Calculated properties

compound; space group; case; observed; theory; remark; result
Cs2PbCuF6; Fm-3m, #225; -; -; hybrid DFT (HSE06); -; sizes of the largest moments within atomic spheres (Cu) 0.83 μB
Tl2MgCrF6; I4/mmm, #139; -; -; r²SCAN+U; -; "effective density of valence states at 300 K 7.4e+20 per cm³; distance to the next valence band of its spin 0.98 eV; distance to the valence top of the other spin 2.74 eV"
TmCuTe2; P3m1; -; -; DFT (r2SCAN); -; bulk modulus 56 GPa
Sc5Pt; C2/m, #12; -; -; DFT (r2SCAN); -; "magnetisation 0.10 T; spin polarisation at Fermi level 37 %"
SrCuNb2O6F; I-4m2, #119; free holes; -; HSE06+SOC; The holes are so heavy that they may hop rather than move in bands, which the calculation assumes; "Seebeck coefficient at 600 K (doping 1e+18 per cm³) 784 μV/K; Seebeck coefficient at 600 K (doping 1e+19 per cm³) 586 μV/K; Seebeck coefficient at 600 K (doping 1e+20 per cm³) 388 μV/K; Seebeck coefficient at 600 K (doping 1e+21 per cm³) 192 μV/K"
CuScS2; P3m1, #156; -; -; r²SCANh; -; static permittivity 16.2
cesium calcium iodide (CsCaI3); Cmcm, #63; -; -; DFT (r2SCAN); -; mean electron mass 0.66 m_e
BeCdHgTe3; Cm, #8; -; -; PET-MAD-S 1.6 (machine-learned potential); -; lowest optical phonon at the zone centre (negative if imaginary) 30.06 cm⁻¹
Pd3Cu2Au2; C2/m, #12; -; -; DFT (r2SCAN); -; energy of formation -0.11 eV/atom
Sm2Au10Al13; I-4m2, #119; -; -; DFT (r2SCAN); -; "density 9.16 g/cm³; energy above competing phases 36 meV/atom; states at Fermi level 0.36 per eV per atom"
FeV(PO4)2F2; P-1, #2; -; -; r²SCAN+U; -; "vibrational free energy (50 K) 87 meV/atom; vibrational free energy (100 K) 86 meV/atom; vibrational free energy (200 K) 79 meV/atom; vibrational free energy (298 K) 65 meV/atom; vibrational free energy (600 K) -8 meV/atom; vibrational free energy (1000 K) -158 meV/atom"
KCoAsO4; R-3, #148; -; -; r²SCAN+U; -; computed band gap 3.01 eV
In3CrF6; Fm-3m, #225; -; -; r²SCAN+U; -; "mean Bader basin volume (In) 26.9 Å³; mean Bader basin volume (Cr) 7.4 Å³; mean Bader basin volume (F) 14.6 Å³"
In2ZrSe3; P2_1/m, #11; -; -; DFT (r2SCAN); -; "density 5.41 g/cm³; cohesive energy 3.99 eV/atom"
LaIrO3; Pnma, #62; -; -; r²SCAN+SOC; The undoped crystal's own electrons and holes change the coefficient by 10 μV/K or more up to 10¹⁹ per cm³ at 900 K, and the second set's often at heavier doping and lower temperature too. Those values hang on the gap, and on giving electrons and holes the same relaxation time. r2SCAN usually makes a gap too narrow. HSE06 gives these bands a gap of 2.16 eV; "undoped Seebeck coefficient (600 K) -120 μV/K; undoped Seebeck coefficient (900 K) -171 μV/K"
Ti2Co3RhSn2; Pn-3m, #224; -; -; DFT (r2SCAN); -; bulk modulus 176 GPa
NiPdCu; I4mm, #107; -; -; DFT (r2SCAN); -; volume 12.4 Å³/atom
MgWRh6; P4/mmm; -; -; DFT (r2SCAN); -; "states at the Fermi level per eV per atom of its element (W 5d) 0.63; states at the Fermi level per eV per atom of its element (Rh 4d) 0.80"
Ir(111) on YAlO3(001) (orthorhombic perovskite structure); -; -; -; r²SCAN+rVV10; -; spacing 2.00 Å
CeSeCl; P2_1/c, #14; -; -; r²SCAN+rVV10; -; "mean Bader charge (Ce) 1.91 e; mean Bader charge (Se) -1.15 e; mean Bader charge (Cl) -0.75 e"
Sm2Ru3Ge5; Ibam; -; -; DFT (r2SCAN); -; "permittivity at 633 nm (ε1) 9.7; permittivity at 633 nm (ε2) 16"
cadmium tin phosphide chalcopyrite; -; -; band gap = 1.17 eV (chalcopyrite, direct, lowest interband transition A); hybrid DFT (HSE06); -; computed band gap 1.14 eV
Ca2ReC2; Pnma, #62; -; -; DFT (r2SCAN); -; resistivity at 300 K of a square wire 8 nm wide in r2SCAN 21.7 μΩ cm
Cs4Y2O4(O2); C2/m; -; -; DFT (r2SCAN); -; distance to the next valence band 0.07 eV
Na2MgC2O6; R-3m, #166; -; -; DFT (PBEsol); -; lowest optical phonon at the zone centre (negative if imaginary) -148.0 cm⁻¹
YMnInTe3; Pnma, #62; -; -; r²SCAN+rVV10; -; volume 31.4 Å³/atom
Zr3TiN4; Pm-3m; -; -; DFT (r2SCAN); -; "shear modulus 165 GPa; Young's modulus 409 GPa; Poisson ratio 0.24; density 6.80 g/cm³; hydrostatic bulk modulus 262 GPa; universal anisotropy index 0.29"
ordered ScAs0.5P0.5; R-3m, #166; -; -; DFT (r2SCAN); -; volume 19.6 Å³/atom
Fr2LiAcCl6; Fm-3m, #225; -; -; r²SCAN+rVV10; -; "field gradient Vzz (Fr) 0.00 ×10²¹ V/m²; field gradient Vzz (Li) 0.00 ×10²¹ V/m²; field gradient Vzz (Ac) 0.00 ×10²¹ V/m²; field gradient Vzz (Cl) 2.01 ×10²¹ V/m²; field gradient's asymmetry (Cl) 0.00; quadrupole coupling size (Cl) 3.97 MHz"
LaY4Ag5; P4/mmm, #123; -; -; DFT (r2SCAN); -; energy of formation -0.31 eV/atom
Dy3FeGaSe7; P6_3, #173; -; -; DFT (r2SCAN); -; "largest spin moment within a sphere without 4f moments 3.36 μB; mean spin splitting in the top 1 eV of filled states 0.023 eV; mean spin splitting in the bottom 1 eV of empty states 0.010 eV; best other order less best altermagnet -0.1 meV per magnetic atom"
Au5Ge; C2/m, #12; -; -; DFT (r2SCAN); -; lowest optical phonon at the zone centre (negative if imaginary) 27.72 cm⁻¹